Calculated properties

1. BiTaO$_{4}$ (space group I4$_{1}$/amd), cell parameters taken from BiVO$_{4}$: HSE06 hybrid DFT mean distance to the nearest neighbour 1.899 Å, mean distance from the Ta site to its 4 nearest neighbours 1.821 Å
2. Ba3Au4, (010) film, about 12 Å thick, with Ag for the outermost Au: DFT (PBEsol) mean distance to the nearest neighbour 3.004 Å, height between the outermost atoms 9.389 Å, distance from a replaced site to the nearest atom of the rest of the film 2.806 Å
3. Nb$_{4}$Rh(11-20) (space group R-3m), 9.1 Å thick film: r2SCAN meta-GGA mean distance to the nearest neighbour 2.713 Å, distance between the film's outermost nuclei 6.845 Å, shortest distance between two atoms 2.628 Å
4. NiCuAl (space group Cmcm), (010) in-plane biaxial strain of +2.4%, no out-of-plane cell relaxation: r2SCAN meta-GGA mean distance to the nearest neighbour 2.500 Å, shortest distance from Ni to its first shell of neighbours 2.489 Å, longest distance from Ni to its first shell of neighbours 3.140 Å